formula, space group, theory, superconducting temperature at other mu star (0.10) [K], superconducting temperature at other mu star (0.16) [K]
CsCl-type ZrZn, -, DFT-r2SCAN, 0.00, 0.00
CrB-type ThPt, -, DFT-r2SCAN, 0.14, 0.00
Nb5S4, "I4/m, tetragonal", DFT-r2SCAN, 8.7, 4.9
Sc4As3Se, Cmmm, DFT-r2SCAN, 0.00, 0.00
SrHg3, "P63/mmc, hexagonal", DFT-r2SCAN, 3.1, 2.1
Y4ZnTe3, Cmmm, PBEsol+SOC, 0.00, 0.00